Computed values

Within r2SCAN meta-GGA, MnFeSi (P-62m, No. 189) is found to have a 298 K rms displacement ⟨u_c²⟩^(1/2) of manganese atoms of 0.071 Å, a 298 K rms displacement ⟨u_⊥c²⟩^(1/2) of manganese atoms of 0.078 Å, a 298 K rms displacement ⟨u_c²⟩^(1/2) of iron atoms of 0.073 Å, a 298 K rms displacement ⟨u_⊥c²⟩^(1/2) of iron atoms of 0.062 Å, a 298 K rms displacement ⟨u_c²⟩^(1/2) of silicon atoms of 0.081 Å and a 298 K rms displacement ⟨u_⊥c²⟩^(1/2) of silicon atoms of 0.066 Å.
Within r2SCAN+U, Cr2VO5 (I41/amd) is found to have a 298 K rms displacement ⟨u_c²⟩^(1/2) of chromium atoms of 0.069 Å, a 298 K rms displacement ⟨u_⊥c²⟩^(1/2) of chromium atoms of 0.059 Å, a 298 K rms displacement ⟨u_c²⟩^(1/2) of vanadium atoms of 0.060 Å, a 298 K rms displacement ⟨u_⊥c²⟩^(1/2) of vanadium atoms of 0.057 Å, a 298 K rms displacement ⟨u_c²⟩^(1/2) of oxygen atoms of 0.094 Å and a 298 K rms displacement ⟨u_⊥c²⟩^(1/2) of oxygen atoms of 0.076 Å.
Within r2SCAN meta-GGA, Cu<sub>2</sub>SiSe<sub>3</sub> (Cmc2<sub>1</sub>, No. 36) is found to have a √⟨u_a²⟩ of Cu at 298 K of 0.131 Å, a √⟨u_b²⟩ of Cu at 298 K of 0.130 Å, a 298 K rms displacement ⟨u_c²⟩^(1/2) of copper atoms of 0.123 Å, a √⟨u_a²⟩ of Si at 298 K of 0.090 Å, a √⟨u_b²⟩ of Si at 298 K of 0.090 Å and a 298 K rms displacement ⟨u_c²⟩^(1/2) of silicon atoms of 0.090 Å.
AgPt<sub>2</sub>Se<sub>3</sub> (P-3m1, No. 164) was studied in r2SCAN meta-GGA, where its 298 K rms displacement ⟨u_c²⟩^(1/2) of silver atoms equals 0.114 Å, its 298 K rms displacement ⟨u_⊥c²⟩^(1/2) of silver atoms equals 0.136 Å, its 298 K rms displacement ⟨u_c²⟩^(1/2) of platinum atoms equals 0.118 Å, its 298 K rms displacement ⟨u_⊥c²⟩^(1/2) of platinum atoms equals 0.084 Å, its 298 K rms displacement ⟨u_c²⟩^(1/2) of selenium atoms equals 0.121 Å and its 298 K rms displacement ⟨u_⊥c²⟩^(1/2) of selenium atoms equals 0.098 Å.
Within r2SCAN+rVV10, cesium tetrabromozincate (Pnma, No. 62) is found to have a √⟨u_a²⟩ of Cs at 298 K of 0.177 Å, a √⟨u_b²⟩ of Cs at 298 K of 0.196 Å, a 298 K rms displacement ⟨u_c²⟩^(1/2) of cesium atoms of 0.225 Å, a √⟨u_a²⟩ of Zn at 298 K of 0.158 Å, a √⟨u_b²⟩ of Zn at 298 K of 0.157 Å and a 298 K rms displacement ⟨u_c²⟩^(1/2) of zinc atoms of 0.155 Å.
CaGa<sub>2</sub>Al<sub>2</sub> (I4/mmm, No. 139) was studied in r2SCAN meta-GGA, where its 298 K rms displacement ⟨u_c²⟩^(1/2) of calcium atoms equals 0.110 Å, its 298 K rms displacement ⟨u_⊥c²⟩^(1/2) of calcium atoms equals 0.104 Å, its 298 K rms displacement ⟨u_c²⟩^(1/2) of gallium atoms equals 0.082 Å, its 298 K rms displacement ⟨u_⊥c²⟩^(1/2) of gallium atoms equals 0.100 Å, its 298 K rms displacement ⟨u_c²⟩^(1/2) of aluminum atoms equals 0.093 Å and its 298 K rms displacement ⟨u_⊥c²⟩^(1/2) of aluminum atoms equals 0.098 Å.
Within r2SCAN meta-GGA, calcium fluorosilicate (R-3, No. 148) is found to have a 298 K rms displacement ⟨u_c²⟩^(1/2) of calcium atoms of 0.102 Å, a 298 K rms displacement ⟨u_⊥c²⟩^(1/2) of calcium atoms of 0.109 Å, a 298 K rms displacement ⟨u_c²⟩^(1/2) of silicon atoms of 0.090 Å, a 298 K rms displacement ⟨u_⊥c²⟩^(1/2) of silicon atoms of 0.099 Å, a 298 K rms displacement ⟨u_c²⟩^(1/2) of fluorine atoms of 0.145 Å and a 298 K rms displacement ⟨u_⊥c²⟩^(1/2) of fluorine atoms of 0.144 Å.
BiAlRuO<sub>6</sub> (P4<sub>2</sub>nm, No. 102) was studied in r2SCAN meta-GGA, where its 298 K rms displacement ⟨u_c²⟩^(1/2) of oxygen atoms equals 0.064 Å and its 298 K rms displacement ⟨u_⊥c²⟩^(1/2) of oxygen atoms equals 0.077 Å.
lithiotantite (LiTa<sub>3</sub>O<sub>8</sub>) was studied in r2SCAN meta-GGA, where its √⟨u_a²⟩ of O at 298 K equals 0.078 Å, its √⟨u_b²⟩ of O at 298 K equals 0.075 Å and its 298 K rms displacement ⟨u_c²⟩^(1/2) of oxygen atoms equals 0.078 Å.
Within r2SCAN meta-GGA, LaTiAsO<sub>2</sub> (Cmcm, No. 63) is found to have a √⟨u_a²⟩ of As at 298 K of 0.063 Å, a √⟨u_b²⟩ of As at 298 K of 0.075 Å, a 298 K rms displacement ⟨u_c²⟩^(1/2) of arsenic atoms of 0.067 Å, a √⟨u_a²⟩ of O at 298 K of 0.082 Å, a √⟨u_b²⟩ of O at 298 K of 0.068 Å and a 298 K rms displacement ⟨u_c²⟩^(1/2) of oxygen atoms of 0.079 Å.
perovskite yttrium scandate was studied in r2SCAN meta-GGA, where its √⟨u_a²⟩ of Y at 298 K equals 0.063 Å, its √⟨u_b²⟩ of Y at 298 K equals 0.082 Å, its 298 K rms displacement ⟨u_c²⟩^(1/2) of yttrium atoms equals 0.071 Å, its √⟨u_a²⟩ of Sc at 298 K equals 0.061 Å, its √⟨u_b²⟩ of Sc at 298 K equals 0.063 Å and its 298 K rms displacement ⟨u_c²⟩^(1/2) of scandium atoms equals 0.063 Å.
RbK2Zn2F7 (I4/mmm) was studied in r2SCAN meta-GGA, where its 298 K rms displacement ⟨u_c²⟩^(1/2) of rubidium atoms equals 0.103 Å, its 298 K rms displacement ⟨u_⊥c²⟩^(1/2) of rubidium atoms equals 0.102 Å, its 298 K rms displacement ⟨u_c²⟩^(1/2) of potassium atoms equals 0.105 Å, its 298 K rms displacement ⟨u_⊥c²⟩^(1/2) of potassium atoms equals 0.132 Å, its 298 K rms displacement ⟨u_c²⟩^(1/2) of zinc atoms equals 0.088 Å and its 298 K rms displacement ⟨u_⊥c²⟩^(1/2) of zinc atoms equals 0.081 Å.
Within r2SCAN meta-GGA, Gd<sub>3</sub>AuO<sub>6</sub> (P-1, No. 2) is found to have a √⟨u_a²⟩ of Gd at 298 K of 0.064 Å, a √⟨u_b²⟩ of Gd at 298 K of 0.084 Å, a 298 K rms displacement ⟨u_c²⟩^(1/2) of gadolinium atoms of 0.102 Å, a √⟨u_a²⟩ of Au at 298 K of 0.066 Å, a √⟨u_b²⟩ of Au at 298 K of 0.059 Å and a 298 K rms displacement ⟨u_c²⟩^(1/2) of gold atoms of 0.063 Å.
Within r2SCAN meta-GGA, CaMn<sub>2</sub>PN (Cmcm, No. 63) is found to have a √⟨u_a²⟩ of Ca at 298 K of 0.080 Å, a √⟨u_b²⟩ of Ca at 298 K of 0.081 Å, a 298 K rms displacement ⟨u_c²⟩^(1/2) of calcium atoms of 0.078 Å, a √⟨u_a²⟩ of Mn at 298 K of 0.077 Å, a √⟨u_b²⟩ of Mn at 298 K of 0.068 Å and a 298 K rms displacement ⟨u_c²⟩^(1/2) of manganese atoms of 0.070 Å.
ScNbNi<sub>2</sub>Sn<sub>2</sub> (R3m, No. 160) was studied in r2SCAN meta-GGA, where its 298 K rms displacement ⟨u_c²⟩^(1/2) of tin atoms equals 0.066 Å and its 298 K rms displacement ⟨u_⊥c²⟩^(1/2) of tin atoms equals 0.065 Å.
Within r2SCAN+rVV10, magnesium thioaluminate (R-3m, No. 166) is found to have a 298 K rms displacement ⟨u_c²⟩^(1/2) of magnesium atoms of 0.117 Å, a 298 K rms displacement ⟨u_⊥c²⟩^(1/2) of magnesium atoms of 0.102 Å, a 298 K rms displacement ⟨u_c²⟩^(1/2) of aluminum atoms of 0.100 Å, a 298 K rms displacement ⟨u_⊥c²⟩^(1/2) of aluminum atoms of 0.090 Å, a 298 K rms displacement ⟨u_c²⟩^(1/2) of sulfur atoms of 0.099 Å and a 298 K rms displacement ⟨u_⊥c²⟩^(1/2) of sulfur atoms of 0.093 Å.
Within r2SCAN+U+rVV10, CoMnO4 (Pmc21) is found to have a √⟨u_a²⟩ of Co at 298 K of 0.053 Å, a √⟨u_b²⟩ of Co at 298 K of 0.055 Å, a 298 K rms displacement ⟨u_c²⟩^(1/2) of cobalt atoms of 0.090 Å, a √⟨u_a²⟩ of Mn at 298 K of 0.055 Å, a √⟨u_b²⟩ of Mn at 298 K of 0.056 Å and a 298 K rms displacement ⟨u_c²⟩^(1/2) of manganese atoms of 0.093 Å.
Ba<sub>2</sub>Nb<sub>5</sub>O<sub>9</sub> (P4/mmm, No. 123) was studied in r2SCAN meta-GGA, where its 298 K rms displacement ⟨u_c²⟩^(1/2) of barium atoms equals 0.078 Å, its 298 K rms displacement ⟨u_⊥c²⟩^(1/2) of barium atoms equals 0.078 Å, its 298 K rms displacement ⟨u_c²⟩^(1/2) of niobium atoms equals 0.053 Å, its 298 K rms displacement ⟨u_⊥c²⟩^(1/2) of niobium atoms equals 0.051 Å, its 298 K rms displacement ⟨u_c²⟩^(1/2) of oxygen atoms equals 0.072 Å and its 298 K rms displacement ⟨u_⊥c²⟩^(1/2) of oxygen atoms equals 0.074 Å.
Pb<sub>2</sub>Ge(SeO<sub>3</sub>)<sub>4</sub> (P2<sub>1</sub>/c, No. 14) was studied in r2SCAN meta-GGA, where its √⟨u_a²⟩ of Se at 298 K equals 0.086 Å, its √⟨u_b²⟩ of Se at 298 K equals 0.096 Å, its 298 K rms displacement ⟨u_c²⟩^(1/2) of selenium atoms equals 0.089 Å, its √⟨u_a²⟩ of O at 298 K equals 0.108 Å, its √⟨u_b²⟩ of O at 298 K equals 0.118 Å and its 298 K rms displacement ⟨u_c²⟩^(1/2) of oxygen atoms equals 0.108 Å.
zinc tetrafluoroborate (C2/c, No. 15) was studied in r2SCAN+rVV10, where its √⟨u_a²⟩ of Zn at 298 K equals 0.167 Å, its √⟨u_b²⟩ of Zn at 298 K equals 0.171 Å, its 298 K rms displacement ⟨u_c²⟩^(1/2) of zinc atoms equals 0.116 Å, its √⟨u_a²⟩ of B at 298 K equals 0.142 Å, its √⟨u_b²⟩ of B at 298 K equals 0.169 Å and its 298 K rms displacement ⟨u_c²⟩^(1/2) of boron atoms equals 0.128 Å.
MnCrTi(PO4)3 (R3c) was studied in r2SCAN+U, where its 298 K rms displacement ⟨u_c²⟩^(1/2) of phosphorus atoms equals 0.069 Å, its 298 K rms displacement ⟨u_⊥c²⟩^(1/2) of phosphorus atoms equals 0.060 Å, its 298 K rms displacement ⟨u_c²⟩^(1/2) of oxygen atoms equals 0.093 Å and its 298 K rms displacement ⟨u_⊥c²⟩^(1/2) of oxygen atoms equals 0.096 Å.
BaSr<sub>3</sub>Sn<sub>2</sub> (Pmc2<sub>1</sub>, No. 26) was studied in r2SCAN meta-GGA, where its √⟨u_a²⟩ of Ba at 298 K equals 0.139 Å, its √⟨u_b²⟩ of Ba at 298 K equals 0.134 Å, its 298 K rms displacement ⟨u_c²⟩^(1/2) of barium atoms equals 0.125 Å, its √⟨u_a²⟩ of Sr at 298 K equals 0.133 Å, its √⟨u_b²⟩ of Sr at 298 K equals 0.126 Å and its 298 K rms displacement ⟨u_c²⟩^(1/2) of strontium atoms equals 0.140 Å.
Within r2SCAN meta-GGA, barite-type potassium perchlorate is found to have a √⟨u_a²⟩ of O at 298 K of 0.187 Å, a √⟨u_b²⟩ of O at 298 K of 0.195 Å and a 298 K rms displacement ⟨u_c²⟩^(1/2) of oxygen atoms of 0.181 Å.
Within r2SCAN meta-GGA, La<sub>5</sub>Ge<sub>2</sub>C<sub>2</sub> (Pbam, No. 55) is found to have a √⟨u_a²⟩ of La at 298 K of 0.106 Å, a √⟨u_b²⟩ of La at 298 K of 0.098 Å, a 298 K rms displacement ⟨u_c²⟩^(1/2) of lanthanum atoms of 0.092 Å, a √⟨u_a²⟩ of Ge at 298 K of 0.106 Å, a √⟨u_b²⟩ of Ge at 298 K of 0.109 Å and a 298 K rms displacement ⟨u_c²⟩^(1/2) of germanium atoms of 0.086 Å.